crystal; symmetry; functional; result
Pb6Te3Se2S; No. 25; HSE06; cell volume (12 atoms) 380.8 Å³
In4B4As3Sb5; No. 25; PET-MAD-S 1.6 (machine-learned potential); "unit cell volume (Z = 1) 374.9 Å³; volume per atom 23.43 Å³"
FeCoCsF6; No. 15; PBE+U; "cell volume V (Z = 4) 594.0 Å³; volume per atom 16.50 Å³"
FeCuBa2O3S; No. 129; PBEsol; unit-cell volume (16 atoms) 255.0 Å³
B20 RuGe; No. 198; rVV10; "volume of the conventional unit cell 120.5 Å³; number of formula units Z 4"
Rh2O3(II)-type Fe2O3; -; HSE06; "conventional cell volume 195.2 Å³; number of atoms in the cell 20"
W2YbLiO8; No. 13; r2SCAN; "cell volume 286.6 Å³; number of formula units Z 2"
tetragonal scheelite VBiO4; No. 88; r2SCAN+rVV10; "unit-cell volume 301.7 Å³; number of formula units Z 4; volume per atom 12.57 Å³"